First-principles data

[GW (G0W0 from r2SCAN)] monoclinic W2Sr3O9 (space group #15): theoretical least direct gap = 4.78 eV, quasiparticle weight at valence top = 0.75, quasiparticle weight at conduction bottom = 0.80, theoretical band gap with spin-orbit coupling = 4.70 eV, theoretical least direct gap with spin-orbit coupling = 4.70 eV
[hybrid DFT (HSE06)] trigonal MgAgBr3 (space group #162): theoretical least direct gap = 4.07 eV, theoretical band gap with spin-orbit coupling = 3.94 eV
[hybrid DFT (HSE06)] tetragonal Ag2BaGeS4 (space group #121): theoretical least direct gap = 2.17 eV, theoretical band gap with spin-orbit coupling = 1.66 eV; vs experiment: band gap = 2.12 eV (tetragonal)
[hybrid DFT (HSE06)] tetragonal BiAg3O3 (space group #80): theoretical least direct gap = 2.66 eV, theoretical band gap with spin-orbit coupling = 2.54 eV, theoretical least direct gap with spin-orbit coupling = 2.59 eV
[hybrid DFT (HSE06)] tetragonal Mn2BaP2 (space group #139): theoretical least direct gap = 1.22 eV
[hybrid DFT (HSE06)] monoclinic C13H18BrNO (space group #4): theoretical least direct gap = 5.10 eV, theoretical band gap with spin-orbit coupling = 5.06 eV
[hybrid DFT (HSE06)] Ag7VF12 (space group R-3): theoretical least direct gap = 0.92 eV
[HSE06+D3] orthorhombic Ba3GeS5 (space group #62): theoretical least direct gap = 3.31 eV; vs experiment: band gap = 3.0 eV (orthorhombic, single crystal)
[hybrid DFT (HSE06)] monoclinic ScFe2Ba3O8 (space group #13): theoretical least direct gap = 0.15 eV
[DFT (r2SCAN)] hexagonal TiBaGe3O9 (space group #188): theoretical least direct gap = 3.78 eV
[hybrid DFT (HSE06)] monoclinic ScCd2NaCl8 (space group #10): theoretical least direct gap = 4.84 eV, theoretical band gap with spin-orbit coupling = 4.76 eV
[hybrid DFT (HSE06)] cubic Ni3TaS4 (space group #215): theoretical least direct gap = 1.78 eV